DFT results

[TASK] Ge5S6 in F-43m, No. 216: computed excess of the least direct gap over the band gap in TASK = 0.00 eV
[TASK] ordered CuIn0.5Ga0.5O2 in P-3m1, No. 164: computed excess of the least direct gap over the band gap in TASK = 0.60 eV
[TASK] Sc2In4O9 in P-3c1: computed excess of the least direct gap over the band gap in TASK = 0.11 eV